Calculated properties

Q: What does BLYP give for B27 iron monoboride?
A: The magnetic moment per formula unit is 1.22 μB.

Task: estimate the r2SCAN+U result for Na2MgGeO4 (P2/m).
Answer: magnetic moment per formula unit 0.00 μB

Q: What does r²SCAN give for monoclinic strontium iron tungstate?
A: The magnetic moment per formula unit is 4.0 μB.

Q: What does r²SCAN give for rhombohedral KAl<sub>2</sub>Sb<sub>2</sub>O<sub>6</sub>F (R32, No. 155)?
A: The magnetic moment per formula unit is 0.00 μB.

Q: What does r2SCAN+U give for orthorhombic Mn<sub>2</sub>OCl<sub>2</sub> (Fdd2, No. 43)?
A: The magnetic moment per formula unit is 0.00 μB.

Q: What does r2SCAN+U give for triclinic Ca<sub>3</sub>Mg<sub>2</sub>Fe(CO<sub>3</sub>)<sub>6</sub> (P-1, No. 2)?
A: The magnetic moment per formula unit is 0.00 μB.

Task: estimate the HSE result for monoclinic barium zinc oxide (Ba<sub>2</sub>ZnO<sub>3</sub>) (C2/c, No. 15).
Answer: magnetic moment per formula unit 0.00 μB

Q: What does r²SCAN give for hexagonal Mg-Ir-Ag compound Mg<sub>2</sub>IrAg (P6<sub>3</sub>/mmc, No. 194)?
A: The magnetic moment per formula unit is 0.00 μB.

Q: What does GGA-PBE give for cubic Pt-Be compound PtBe (P2<sub>1</sub>3, No. 198)?
A: The magnetic moment per formula unit is 0.00 μB.

Q: What does r²SCAN give for tetragonal Fe-Pt-Al compound Fe<sub>2</sub>PtAl<sub>3</sub> (P4/mmm, No. 123)?
A: The magnetic moment per formula unit is 0.33 μB.

Q: What does HSE give for triclinic magnesium nickel gallium oxide (Mg<sub>9</sub>Ni<sub>6</sub>Ga<sub>4</sub>O<sub>21</sub>) (P-1, No. 2) (remark: the magnetic order is undecided)?
A: The magnetic moment per formula unit is 4.0 μB.

Q: What does HSE06+D3 give for hexagonal tungsten diselenide (WSe<sub>2</sub>) (P6<sub>3</sub>/mmc, No. 194)?
A: The magnetic moment per formula unit is 0.00 μB.

Task: estimate the GGA-PBE result for trigonal TiVCN (P3m1, No. 156) (remark: another spin order may be lower).
Answer: magnetic moment per formula unit 0.83 μB

Task: estimate the r²SCAN result for LiSrCu2Sb2 (P-3m1).
Answer: magnetic moment per formula unit 0.00 μB

Q: What does r2SCAN+U give for monoclinic cesium sodium neptunium bromide (CsNaNpBr<sub>5</sub>) (C2/c, No. 15)?
A: The magnetic moment per formula unit is 4.0 μB.

Task: estimate the r²SCAN result for orthorhombic CuGaTeSe (Pmm2, No. 25).
Answer: magnetic moment per formula unit 0.00 μB

Q: What does r2SCAN+U give for CuCoMnF6 (No. 1)?
A: The magnetic moment per formula unit is 7.00 μB.

Task: estimate the GGA-PBEsol result for tetragonal iron nickel zinc nitride (Fe<sub>2</sub>NiZnN) (P4/mmm, No. 123) (remark: another spin order may be lower).
Answer: magnetic moment per formula unit 3.74 μB

Task: estimate the r²SCAN result for CeGaSbO6 (P312).
Answer: magnetic moment per formula unit 0.00 μB

Task: estimate the r2SCAN+rVV10 result for rhombohedral strontium mercury cadmium telluride (Sr<sub>3</sub>Hg<sub>6</sub>Cd<sub>5</sub>Te<sub>2</sub>) (R-3m, No. 166).
Answer: magnetic moment per formula unit 0.00 μB

Q: What does r²SCAN give for monoclinic Ge<sub>5</sub>SeS<sub>4</sub> (Cm, No. 8)?
A: The magnetic moment per formula unit is 0.00 μB.

Task: estimate the r²SCAN result for Sr4FeScO8 (P4/mmm).
Answer: magnetic moment per formula unit 4.13 μB

Task: estimate the r2SCAN+rVV10 result for Mg2MnI6 (P-31m) (remark: other calculations of this phase find no net moment).
Answer: magnetic moment per formula unit 5.00 μB

Task: estimate the r²SCAN result for rhombohedral Cs<sub>2</sub>Mg(TeO<sub>3</sub>)<sub>2</sub> (R-3m, No. 166).
Answer: magnetic moment per formula unit 0.00 μB

Task: estimate the r²SCAN result for orthorhombic gallium germanide (Ga<sub>5</sub>Ge<sub>3</sub>) (Cmcm, No. 63).
Answer: magnetic moment per formula unit 0.00 μB

Q: What does r2SCANh give for SrGeS2 (P21/c)?
A: The magnetic moment per formula unit is 0.00 μB.

Task: estimate the r²SCAN result for tetragonal calcium rhodium germanide (CaRhGe<sub>3</sub>) (I4mm, No. 107).
Answer: magnetic moment per formula unit 0.00 μB

Q: What does r²SCAN give for rhombohedral Na<sub>4</sub>Sn<sub>2</sub>Si<sub>3</sub>O<sub>12</sub> (R-3c, No. 167)?
A: The magnetic moment per formula unit is 0.00 μB.

Task: estimate the r²SCAN result for cubic bismuth palladium oxide (Bi<sub>3</sub>Pd<sub>3</sub>O<sub>11</sub>) (Pn-3, No. 201) (remark: the magnetic order is undecided).
Answer: magnetic moment per formula unit 0.89 μB

Task: estimate the HSEsol result for RbCu2I3 (Cmcm).
Answer: magnetic moment per formula unit 0.00 μB

Q: What does r²SCAN give for monoclinic LiSr<sub>3</sub>AlAs<sub>2</sub>Se<sub>2</sub> (P2/m, No. 10)?
A: The magnetic moment per formula unit is 0.00 μB.

Task: estimate the r²SCAN result for Rb2PbTiO4 (R3m).
Answer: magnetic moment per formula unit 0.00 μB